Compound & Space group & Case & Method & Remark & Result \\
\hline
WTiSiGe$_{3}$ & Amm2, no. 38 & - & DFT (PBEsol) & - & K$_{0}$ 165 GPa \\
TaW$_{4}$Mo$_{3}$ & Pmmm, no. 47 & - & DFT (r2SCAN) & - & density of states at the Fermi level with spin-orbit coupling 0.37 per eV per atom \\
Na$_{2}$GaBS$_{4}$ & I$\bar{4}$, no. 82 & - & DFT (r2SCAN) & - & convex hull distance ΔE$_{hull}$ 43 meV atom⁻¹; cohesive energy E$_{c}$ 3.86 eV per atom; mass per unit volume 2.69 g/cm³ \\
Na$_{3}$Mn$_{2}$InS$_{6}$ & P$\bar{1}$, no. 2 & - & DFT (r2SCAN) & - & convex hull distance ΔE$_{hull}$ 27 meV atom⁻¹; cohesive energy E$_{c}$ 3.59 eV per atom; mass per unit volume 3.44 g/cm³ \\
half-Heusler YPdSb & - & (111) slab, terminated by a half-occupied layer of Y over Sb, from the bulk band edges & DFT (r2SCAN) & - & surface EA 1.79 eV \\
CoSn(BO$_{3}$)$_{2}$ & R$\bar{3}$, no. 148 & (10$\bar{1}$4) slab, terminated by 2 O over CoSnB$_{2}$O$_{2}$, from the bulk band edges & hybrid DFT (HSE06) & - & surface EA 3.43 eV \\
Sr4TeS3 & R-3m & - & r²SCAN+rVV10 and r²SCAN & - & Fröhlich polaron constant α of conduction electrons 1.64; e⁻ polaron binding energy 53 meV; electron-polaron mass m$_{pol}$ 0.57 m0; hole Fröhlich coupling constant 2.71; h⁺ polaron binding energy 90 meV; average ħω_LO 32 meV \\
CuAuGa4 & P4/mmm & - & DFT (r2SCAN) & - & average on-site force constant of Cu 119 N/m; average on-site force constant of Au 117 N/m; average on-site force constant of Ga 85 N/m \\
NiB/AlN(000$\bar{1}$) & - & - & DFT (r2SCAN) & - & specific interface energy γ$_{i}$ 1.93 J m⁻² \\
Fm-3m CoSi2(111) on P-43m Cu3NbSe4(110) & - & - & r²SCAN+rVV10 & - & shortest interatomic distance across the interface 2.30 Å; interface dipole potential 1.18 eV \\
Tl$_{2}$PtS$_{2}$ & Pbam, no. 55 & - & r²SCAN shifted to the HSE06 gap & - & refractive index in the long-wavelength limit 3.50; ε$_{∞}$ 12.2; n(589 nm) 4.37; birefringence in the long-wavelength limit 0.363; birefringence Δn at 589 nm 1.106; direct absorption onset at α = 1 μm⁻¹ 1.35 eV \\
LaMgNi$_{2}$Ga$_{2}$ & P$\bar{3}$m1, no. 164 & - & DFT (r2SCAN) & without LO-TO splitting & ω$_{max}$(Γ) 309 cm^-1 \\
Ba$_{2}$PmPaAs$_{4}$ & P2/m, no. 10 & - & r²SCAN+rVV10 & - & electron effective mass m$_{n}$* (density of states) 0.48 m0; effective conduction band density of states (300 K) 8.5e+18 cm⁻³; ΔE to next CB 0.05 eV; effective mass of holes 0.36 m0; hole DOS mass m$_{dh}$ 0.40 m0; effective density of states at the valence band edge at 300 K 6.3e+18 cm⁻³ \\
CaLaGaO4 & Pnma & at 300 K & DFT (r2SCAN) & - & lattice thermal conductivity κ$_{L}$ in the a direction 5.0 W m⁻¹ K⁻¹; κ$_{ph}$ ∥ b 8.1 W m⁻¹ K⁻¹; c-axis phonon thermal conductivity k$_{ph}$ 6.8 W m⁻¹ K⁻¹ \\
SnHPO$_{3}$ & Cc, no. 9 & - & DFT (r2SCAN) & - & NLO coefficient d$_{powder}$ 1.82 pm/V; max. d$_{SHG}$ (all polarizations parallel) 2.45 pm/V; Miller's rule coefficient Δ 0.118 pm/V \\
Tm2CuFeO6 & P21/c & - & r²SCAN+U & - & average volume per atom 10.8 A^3/atom \\
YPS$_{4}$ & I4$_{1}$/acd, no. 142 & sulfur self-interstitial (S$_{i}$) & r²SCAN with HSE06 band edges & further charges may be stable & transition level (+2/0) above E$_{v}$ 0.88 eV; transition level (+2/0) below E$_{c}$ 2.33 eV; transition level (0/−2) above E$_{v}$ 2.50 eV; transition level (0/−2) below E$_{c}$ 0.70 eV \\
CrAmS$_{3}$ & Pnma, no. 62 & - & DFT (r2SCAN) & - & plasma frequency ω$_{p}$ 1.00 eV; RMS Fermi velocity 0.94 ×10⁵ m/s; product of resistivity and mean free path 53.0 ×10⁻¹⁶ Ω m²; lowest plasma frequency ω$_{p}$ 0.69 eV; largest principal value of ω$_{p}$ 1.29 eV; ρ × λ (best axis) 35.2 ×10⁻¹⁶ Ω m² \\
EuNi$_{5}$As$_{3}$ & Cmcm, no. 63 & (001) slab, terminated by a half-occupied layer of Ni over Ni and As & DFT (r2SCAN) & - & vacuum work function 4.52 eV \\
Ba2YFeO5 & P21/c & at 300 K & r²SCAN+U & - & phonon frequency below which 50% of the heat is carried for a grain size of 100 nm 44 cm^-1; phonon frequency below which 90% of the heat is carried for a grain size of 100 nm 234 cm^-1 \\
LaAg(SeO$_{4}$)$_{2}$ & P$\bar{1}$, no. 2 & - & DFT (r2SCAN) & - & NN Se–O separation 1.63 Å; NN La–O separation 2.42 Å; NN Ag–O separation 2.46 Å \\
Ga$_{2}$TeSe & Ima2, no. 46 & - & PET-MAD-S 1.6 (machine-learned potential) & - & highest Γ-point phonon frequency of the simulation cell 261.9 cm^-1 \\
Y$_{3}$ThN$_{4}$ & Pm$\bar{3}$m, no. 221 & - & DFT (r2SCAN) & - & K$_{0}$ 175 GPa \\
MgZr$_{3}$Al & Cmcm, no. 63 & - & DFT (r2SCAN) & - & E$_{form}$ -0.17 eV per atom \\